Crystal & Symmetry & Theory & Remark & Total spin moment per formula unit [μB] \\
\hline
orthorhombic BiSb & Pmma & r2SCAN+rVV10 & - & 0.00 \\
YCd2GaS4 & P-3m1 & HSE & - & 0.00 \\
ZnBe3Te4 & P-43m & HSE & - & 0.00 \\
tetragonal MgGa2SnN4 & I-42m & r²SCAN & - & 0.00 \\
orthorhombic CrTeBr & Pmmn & r2SCAN+rVV10 & the magnetic order is undecided & 3.05 \\
hexagonal Ir2NbGa & P6_3/mmc & GGA-PBE & - & 0.00 \\
hexagonal Eu4Pd13Au9 & P-6m2 & PBE+U & another spin order may be lower & 28.11 \\
rhombohedral La2TiNiO6 & R-3 & GGA-PBEsol & other calculations of this phase find no net moment & 2.0 \\
Tm7TiTa8C16 & P-1 & r²SCAN & 4f moments left out & 0.00 \\
rhombohedral Mo2O3 & R-3c & r2SCAN+rVV10 & - & 0.00 \\
cubic NpAl2 & Fd-3m & LDA & other calculations of this phase find no net moment & 3.99 \\
Hf6MnAs2 & P-62m & mBEEF & doubtful; other calculations of this phase find no net moment & 2.15 \\
MnAs8Te & Pc & r²SCAN & - & 0.00 \\
orthorhombic SmRhBi & Pnma & r²SCAN & 4f moments left out & 0.00 \\
hexagonal Sc3GaN2 & P6_3/mmc & r²SCAN & - & 0.00 \\
orthorhombic Be8Hf9Te8 & Pmm2 & r2SCAN+rVV10 & - & 0.00 \\
tetragonal Pd3FeAg2 & P4/mmm & GGA-PBEsol & doubtful: it relaxed to a cell whose proportions differ from the given one's by over 8%; another spin order may be lower & 3.63 \\
LiNi2O4 & Imma & r2SCANh & the magnetic order is undecided & 1.00 \\
CuAl2O4 spinel & - & r²SCAN & the magnetic order is undecided & 0.00 \\
triclinic BaBiCoO4 & P-1 & r2SCAN+U & - & 0.00 \\
tetragonal Mg5Pd4Fe & P4/mmm & rMGGAC & another spin order may be lower & 2.80 \\
monoclinic MoFe3B4 & Cc & r²SCAN & another spin order may be lower & 6.77 \\
rhombohedral Sr2LaRuO6 & R-3 & optB88-vdW & other calculations of this phase find no net moment & 3.0 \\
trigonal Au3Cd3Sn7 & P3m1 & r²SCAN & - & 0.00 \\